Calculated properties

rock salt TiO was studied in PBE, where its unit-cell volume (Z = 4) equals 78.83 Å³ and its volume per atom equals 9.854 Å³.
Within SevenNet-l3i5 (machine-learned potential), CrMoC2 (Pmm2) is found to have a volume of the conventional unit cell (4 atoms) of 37.92 Å³.
orthorhombic Ga2Ru3B2 (No. 65) was studied in HSE06, where its cell volume V equals 156.7 Å³ and its number of formula units Z equals 2.
Within LDA, In4Al3P6Sb (Cm) is found to have a unit cell volume (28 atoms) of 659.0 Å³.
Within HSE06, triclinic ZrTe7S8O32 (No. 1) is found to have a volume of the unit cell of 747.4 Å³ and a number of formula units Z of 1.
monoclinic VTiHf2O8 (No. 12) was studied in PBEsol, where its unit cell volume equals 268.6 Å³, its number of atoms in the cell equals 24 and its volume per atom equals 11.19 Å³.
Within PBE, trigonal GaAl5Sb6 (No. 157) is found to have a unit cell volume (Z = 1) of 361.2 Å³.
Within GFN1-xTB (tight binding), rock salt VC is found to have a volume of the unit cell of 70.22 Å³ and a number of atoms in the cell of 8.
Within r2SCAN+rVV10, orthorhombic MnNa2Cl4 (No. 55) is found to have a volume of the conventional unit cell of 307.4 Å³ and a number of atoms in the cell of 14.
orthorhombic SnHf2SiO8 (No. 71) was studied in r2SCAN, where its unit cell volume equals 532.4 Å³ and its number of formula units Z equals 4.
Within r2SCAN, Cd2ZnSeTe2 (Imm2) is found to have a cell volume V (Z = 2) of 368.8 Å³.
HfGeSiN4 (Cm) was studied in PET-OMAD-S+D3(BJ) (machine-learned potential), where its cell volume (28 atoms) equals 292.1 Å³.
monoclinic Ag3Cu8 (No. 12) was studied in SevenNet-0 (machine-learned potential), where its unit cell volume (22 atoms) equals 297.5 Å³.
PdSiTe (F-43m) was studied in SevenNet-l3i5 (machine-learned potential), where its cell volume V (12 atoms) equals 264.8 Å³.
trigonal Al6N2P3As (No. 156) was studied in SCAN+rVV10, where its volume of the unit cell (12 atoms) equals 204.5 Å³ and its volume per atom equals 17.04 Å³.
tetragonal CuIrY2C (No. 123) was studied in PET-OMat-S (machine-learned potential), where its volume of the unit cell (5 atoms) equals 94.48 Å³ and its volume per atom equals 18.90 Å³.